First-principles data

compound	symmetry	case	functional	remark	result
Ni3Sb	Pmmn	-	r2SCAN	-	shear modulus of elasticity 57.8 GPa; Young modulus 157 GPa; Poisson's ratio 0.36; D_calc 9.87 g cm⁻³; incompressibility K 189 GPa; universal anisotropy index A^U 0.33
AsPdPt2	Cmcm	-	r2SCAN	-	hyperbolic window width 0.00 eV; ⟨ε2^inter⟩ (800–2500 nm) 31
F6LiNb	R-3	-	r2SCAN	-	electronic dielectric permittivity εel (r2SCAN meta-GGA) 2.20
Al8As7Sb	F-43m	O replacing Sb, in the growth regime where the defect forms most readily	r2SCAN with HSE06 band edges	-	E_f(q = +1, EF = E_VBM) 1.34 eV; E_f(q = -1, EF = E_VBM) 3.77 eV
Rh3Si2Y	Imma	-	r2SCAN	-	plasma frequency ωp 2.67 eV; vF,rms 5.28 ×10⁵ m/s; ρλ 39.0 ×10⁻¹⁶ Ω m²; smallest principal plasma frequency 1.86 eV; plasma frequency along the direction where it is highest 3.76 eV; electrical resistivity times electron mean free path (ρ·λ) for transport along the best axis 22.7 ×10⁻¹⁶ Ω m²
BiSe3Si	R-3	O replacing Se	r2SCAN+rVV10 with HSE06 band edges	further charges may be stable	(2−/0) defect level above the top of the valence band 0.92 eV; (2−/0) defect level below the bottom of the conduction band 0.38 eV
3C-SiC(110) covered by hafnium trialuminide	-	-	r2SCAN	-	interfacial energy 2.30 J/m2
silicon-nitrogen-oxygen glass (36.4 at.% Si, 18.2 at.% N and 45.5 at.% O)	-	interstitial F, mean across sites	HSE06	this method failed its lab check in oxides; a learned potential made the glass; HSE06 spreads holes too much in silica; the carrier often lies away from the defect	(−/0) defect level above the top of the valence band 1.36 eV; (−/0) defect level below the bottom of the conduction band 4.09 eV
ScPt2In	P4/mmm	-	r2SCAN	-	DOS(EF) (with SOC) 0.43 per eV per atom
Bi6Sn2Sr5	Pbam	-	r2SCAN+rVV10	-	Sr-4d N(EF) per eV per Sr atom 0.013; Sn-5s N(EF) per eV per Sn atom 0.008; Sn-5p N(EF) per eV per Sn atom 0.007; Bi-6s N(EF) per eV per Bi atom 0.001; Bi-6p N(EF) per eV per Bi atom 0.062
AgIn0.1Al0.9Te2	I-42d	random alloy	HSE06	-	calculated band gap 1.96 eV
La2PtRh4Sb3	P-4m2	-	r2SCAN	-	reflectivity (450 nm) 44 %; reflectivity (550 nm) 48 %; reflectivity (633 nm) 52 %; reflectivity (650 nm) 53 %
Co3Pd3Pt2	Cmmm	-	r2SCAN	-	plasma frequency ωp 5.69 eV; vF,rms 5.67 ×10⁵ m/s; ρλ 10.5 ×10⁻¹⁶ Ω m²; smallest principal plasma frequency 5.32 eV; plasma frequency along the direction where it is highest 6.02 eV; electrical resistivity times electron mean free path (ρ·λ) for transport along the best axis 9.24 ×10⁻¹⁶ Ω m²
Fe3Si	Fm-3m	(210) surface	r2SCAN	-	electron work function 4.34 eV
Se2Si	P21/c	-	r2SCAN and r2SCAN+rVV10	-	static εr 6.3
Cl6Cs2SrV	Fm-3m	-	r2SCAN+U+rVV10	-	total magnetic moment per atom 0.00 μB/atom
AmO4Rb5	Pmmn	-	r2SCAN+rVV10	-	n-type DOS effective mass 0.61 m_e; effective density of states in the conduction band at room temperature 1.2e+19 cm^-3; E(next same-spin CB) − E(lowest CB) 0.25 eV; m*_DOS,h 22 m_e; valence band effective density of states Nv at room temperature 2.6e+21 cm^-3; energy separation to the next valence band of the same spin 0.00 eV
alpha-AgGaO2	R-3m	N on O's site	HSE06	-	(−/0) defect level above the top of the valence band 0.63 eV; (−/0) defect level below the bottom of the conduction band 1.39 eV
C10Ca3Y2	C2/m	-	r2SCAN	-	volume per atom 14.9 Å³/atom
a-Ta0.7Mg0.3O2.05/4H-SiC interface	-	-	r2SCAN with hybrid band edges	a learned potential made the glass	valence band offset (barrier for holes) 2.43 eV
CaHf4O12Sr3	Pm	Hf on the Ca site	r2SCAN with HSE06 band edges	-	E_ZPL (hole capture, initial charge +1) 5.19 eV; lattice relaxation energy for hole capture by the +1 charge state 1.25 eV; ⟨ħω⟩ (h⁺ capture, initial q = +1) 54 meV; S (Huang–Rhys, lower bound) for h⁺ capture at q = +1 23.0; classical activation energy for non-radiative capture of a hole by the defect with charge +1 3.11 eV; emission peak energy for radiative hole capture in charge state +1 3.94 eV
RbCu2(CN)3·H2O	P21/c	-	r2SCAN+rVV10	-	Rb 4p electron count per atom (filled states) 6.0; occupied Rb 4p band center relative to the valence band maximum -10.19 eV; Cu 3d electron count per atom (filled states) 9.6; occupied Cu 3d band center relative to the valence band maximum -1.43 eV; C 2p electron count per atom (filled states) 2.6; occupied C 2p band center relative to the valence band maximum -4.37 eV
P63/mmc SrCuAs(11-20) on I4/mmm Rb2HgO2(110), fit 2	-	-	r2SCAN+rVV10	-	separation work 0.695 J/m2; shortest nearest-neighbour distance across the interface 2.03 angstrom; interfacial dipole shift 1.43 eV
Ga8Mg3Sr3	Immm	-	r2SCAN	-	incompressibility 50 GPa